Simulation summary

(001)-oriented CaNiIn4 surface (Pmma, #51) | r2SCAN meta-GGA | adsorption energy of H by r2SCAN: -0.12 eV
Ba2RuAgN (P4/mmm, #123) | r2SCAN+rVV10 | mean Bader charge (Ba): 1.21 e | mean Bader charge (Ru): -0.22 e | mean Bader charge (Ag): -0.85 e | mean Bader charge (N): -1.36 e
Pb2SnSe2Te (P-3m1), +4.5% biaxial strain in the (10-10) plane, other dimensions held | HISS | computed band gap: 0.65 eV
LuScAsTe (R3m) | GGA-PBEsol | bulk modulus: 79 GPa